At the r²SCAN level, CsRbTlSb (space group Imm2) shows a volume of the unit cell of 351.3 Å³ and a number of formula units Z of 2.

At the r2SCAN+D4 level, B2 MgAg (space group Pm-3m) shows a volume of the unit cell of 35.53 Å³, a number of atoms in the cell of 2 and a volume per atom of 17.76 Å³.

According to LDA, HfFeRhIn (space group F-43m) has a volume of the unit cell of 240.2 Å³, a number of formula units Z of 4 and a volume per atom of 15.01 Å³.

According to r²SCAN, hexagonal Laves phase ReBe$_2$ has a volume of the unit cell of 116.9 Å³, a number of atoms in the cell of 12 and a volume per atom of 9.740 Å³.

At the LAK level, zabuyelite (Li$_2$CO$_3$) (space group C2/c) shows a volume of the unit cell (Z = 4) of 230.6 Å³.

According to r²SCAN, FeSeS (space group P2$_1$/c) has a volume of the unit cell of 179.3 Å³ and a number of formula units Z of 4.

According to r²SCAN, SrMg$_3$Ag$_9$ (space group C2/m) has a volume of the unit cell (Z = 2) of 510.9 Å³.

At the r2SCAN+rVV10 level, Sc3Rh7P4 (space group C2/m) shows a volume of the unit cell of 406.6 Å³ and a number of atoms in the cell of 28.

According to r²SCAN, CaGd2Al4SiO12 (space group I41/acd) has a volume of the unit cell of 1744 Å³, a number of formula units Z of 8 and a volume per atom of 10.90 Å³.

At the GGA-PBE level, CdZnNb$_2$O$_7$ (space group C2) shows a volume of the unit cell (22 atoms) of 328.4 Å³ and a volume per atom of 14.93 Å³.

According to SOGGA, Ag$_2$Se (space group P2$_1$2$_1$2$_1$) (remark: doubtful: it relaxed to a cell whose proportions differ from the given one's by over 8%) has a volume of the unit cell of 223.7 Å³ and a number of formula units Z of 4.

At the r2SCAN+D3(BJ) level, Mo$_2$S$_2$SeTe (space group P3m1) shows a volume of the unit cell of 121.4 Å³ and a number of atoms in the cell of 6.

According to GGA-PBEsol, Sr$_2$ScNbO$_6$ (space group P4/mmm) has a volume of the unit cell (10 atoms) of 131.2 Å³.

At the r²SCAN level, SrAuP (space group P$\bar{6}$m2) shows a volume of the unit cell of 69.75 Å³, a number of atoms in the cell of 3 and a volume per atom of 23.25 Å³.

At the rev-vdW-DF2 level, HfVS$_4$ (space group P$\bar{3}$m1) shows a volume of the unit cell of 117.3 Å³, a number of formula units Z of 1 and a volume per atom of 19.55 Å³.

According to r²SCAN, CsNa2TcO4 (space group I-42m) has a volume of the unit cell of 282.2 Å³, a number of formula units Z of 2 and a volume per atom of 17.64 Å³.

At the HSE06 level, CaAl2SeTe3 (space group P1) shows a volume of the unit cell (Z = 1) of 229.6 Å³.

At the rev-vdW-DF2 level, AlGeSe3 (space group R-3) shows a volume of the unit cell (hexagonal axes) of 701.1 Å³ and a number of atoms in the cell of 30.

According to r2SCAN+rVV10, Tm5Sb3 (space group Pnma) has a volume of the unit cell (32 atoms) of 839.7 Å³.

According to revPBE, face-centered cubic Al has a volume of the unit cell of 66.97 Å³ and a number of atoms in the cell of 4.

At the GGA-PBE level, NaCuBr$_2$ (space group P4/mmm) shows a volume of the unit cell (4 atoms) of 92.00 Å³.

At the MACE-MPA-0 (machine-learned potential) level, CoPdNi$_2$ (space group C2/m) shows a volume of the unit cell of 97.82 Å³ and a number of atoms in the cell of 8.

According to HSEsol+SOC, SrCaCdTeO$_6$ (space group Cm) has a volume of the unit cell (Z = 2) of 260.1 Å³ and a volume per atom of 13.01 Å³.

According to r²SCAN, Cs$_{20}$K$_6$Si$_6$O$_{25}$ (space group P1) has a volume of the unit cell (Z = 1) of 1420 Å³ and a volume per atom of 24.91 Å³.